Simulation summary

[DFT (r2SCAN)] Zr10Bi7 (#162): computed band gap = 0.00 eV
[r2SCAN+U] Co2(TeO3)F2 (#62): electron mass (along a) = 3.4 m_e, electron mass (along b) = 3.6 m_e, electron mass (along c) = 9.3 m_e
[DFT (r2SCAN)] Ba2Pd6ZnSi (#166): bulk modulus = 88 GPa
[DFT (r2SCAN)] ZnS (P3m1), at 600 K: frequency below which heat is carried in 100 nm grains (50%) = 69 cm-1, frequency below which heat is carried in 100 nm grains (90%) = 136 cm-1
[DD-RSH-CAM] Li2PdO2 (Immm), Pd on Li's site: transition level above valence band (+1/0) = 1.84 eV, transition level below conduction band (+1/0) = 3.00 eV, transition level above valence band (0/-1) = 3.79 eV, transition level below conduction band (0/-1) = 1.06 eV
[hybrid DFT (HSE06)] C12H20MnN6O8S2 (#12): computed least direct gap = 2.66 eV
[DFT (r2SCAN)] SrCaGe2 (Pmc21): interband ε2 (0.5 eV) = 5.8, interband ε2 (0.75 eV) = 8.9, interband ε2 (1 eV) = 8.7, interband ε2 (1.25 eV) = 9.1, interband ε2 (1.5 eV) = 6.4, interband ε2 (2 eV) = 12
[r2SCAN+U] NiP3O9 (#57): distance to the next valence band of its spin = 0.00 eV
[DFT (r2SCAN)] Sc2MgHf (#166): field gradient Vzz (Hf) = 15.4 ×10²¹ V/m², field gradient's asymmetry (Hf) = 0.00
[Eliashberg theory (on r2SCAN's linear response, with PBEsol's spin-orbit correction)] Na5Pb (C2/m): Sommerfeld coefficient γ in r2SCAN, with any correction for spin-orbit coupling = 7.98 mJ/(mol K²), superconducting temperature by anisotropic Eliashberg theory in r2SCAN, with any correction for spin-orbit coupling = 0.1 K, electron-phonon coupling λ in r2SCAN, with any correction for spin-orbit coupling = 0.41, superconducting temperature by isotropic Eliashberg theory in r2SCAN, with any correction for spin-orbit coupling = 0.1 K, London penetration depth without defects in r2SCAN, with any correction for spin-orbit coupling = 80 nm, coherence length without defects in r2SCAN, with any correction for spin-orbit coupling = 4144 nm
[r2SCAN+rVV10] C8H16N2O8S2 (#2): energy above hull = 130 meV/atom, cohesive energy = 4.43 eV/atom, density = 1.74 g/cm³
[HSE06+SOC] CaHfSiO5 (#15), conduction electrons: highest power factor over relaxation time (300 K) = 5.5 ×10¹⁰ W/(m K² s), highest power factor over relaxation time (600 K) = 18 ×10¹⁰ W/(m K² s), highest power factor over relaxation time (900 K) = 30 ×10¹⁰ W/(m K² s)
[PET-OMAD-S (machine-learned potential)] CaMgSi (calcium magnesium silicide) (#216): lowest optical phonon at the zone centre (negative if imaginary) = 221.9 cm⁻¹
[HSE06+SOC] BaCaAs2 (#189), mobile holes (h⁺): highest power factor over relaxation time (with a coefficient of at least 100 microvolt per K, 300 K) = 3.2 ×10¹⁰ W/(m K² s), highest power factor over relaxation time (with a coefficient of at least 100 microvolt per K, 600 K) = 12 ×10¹⁰ W/(m K² s)
[DFT (r2SCAN)] SrNiCuSi (P-6m2): computed band gap = 0.00 eV
[DFT (r2SCAN)] TbMoO4F (#14), at 300 kelvin: cubic forces at classical thermal displacements percent of harmonic = 14, four phonon percent of heat carrying phonons scattering = 18, tunnelling percent of conductivity = 14
[r2SCAN+rVV10] Ho3ScO6 (#148): energy of formation = -3.97 eV per atom
[DFT (r2SCAN)] Sr2CuO2Cl (R-3m): net moment = 0.00 μB per atom
[DFT (r2SCAN)] (10-11) NaSr3SbO6 surface (#167), terminated by half a plane of NaSr, with O beneath: surface energy = 1.45 J/m²
[r2SCAN+rVV10] 1L-BiBrTe/1L-WSe2: binding energy = 13.98 meV/Å², spacing = 3.663 Å
[r2SCAN-L] MnNi6Hg (#187): computed band gap = 0.00 eV
[r2SCAN+U] Rb2NaMnO4 (#11): mean Bader basin volume (Rb) = 25.6 Å³, mean Bader basin volume (Na) = 8.2 Å³, mean Bader basin volume (Mn) = 7.7 Å³, mean Bader basin volume (O) = 17.8 Å³
[DFT (r2SCAN)] Pd5Cu2Sb (#139): energy of formation = -0.27 eV per atom
[DFT (r2SCAN)] Mn3Pd2Au3 (#189): sizes of spin moments (with spin-orbit coupling, Mn) = 4.14 μB
[DFT (r2SCAN)] triclinic samarium orthoborate: electron mass (at 10° from c) = 2.0 m_e, electron mass (at 32° from b) = 2.8 m_e, electron mass (at 33° from the normal to the bc plane) = 4.4 m_e
[DFT (r2SCAN)] Cs2Al2O(PO4)2 (#2): vibrational free energy (50 K) = 85 meV/atom, vibrational free energy (100 K) = 82 meV/atom, vibrational free energy (200 K) = 70 meV/atom, vibrational free energy (298 K) = 50 meV/atom, vibrational free energy (600 K) = -40 meV/atom, vibrational free energy (1000 K) = -212 meV/atom
[DFT (r2SCAN)] LiFeSi2 (#225): density = 4.62 g/cm³, energy above competing phases = 194 meV/atom, cohesive energy = 3.98 eV/atom, states at Fermi level = 0.35 per eV per atom
[r2SCAN+rVV10] Cs2CuBr3 (#15): electron density of states mass = 0.37 m_e, effective density of conduction states at 300 K = 5.5e+18 per cm³, distance to the next conduction band = 0.98 eV, hole mass = 9.6 m_e, hole density of states mass = 13 m_e, effective density of valence states at 300 K = 1.1e+21 per cm³
[GW (G0W0 from HSE06)] KAgHgS2 (#12), +3% (010) biaxial strain: computed band gap = 1.49 eV
[DFT (r2SCAN)] Zn3CoN (#123), -2% uniaxial deformation along [001]: lowest optical phonon at the zone centre (negative if imaginary) = -132.9 cm⁻¹
[DFT (r2SCAN)] (001) Rb13NaMgGe16 surface (#14) (remark: perhaps lowered by a distortion): surface energy = 0.26 J/m²
[r2SCAN+rVV10] tetragonal ZrSiSe(001)/orthorhombic SrCO3(101) stack: shortest distance across = 3.01 Å, interface dipole = 0.25 eV